NiAs-type AlAs (P6_3/mmc, no. 194), (10-11) surface, half a plane of Al termination above As / DFT (r2SCAN) / tensile surface stress averaged over directions: -0.8 N/m
Hf6C5O (C2/m, no. 12), (001) surface, half a plane of C2O termination above 3 Hf / DFT (r2SCAN) / tensile surface stress averaged over directions: -1.1 N/m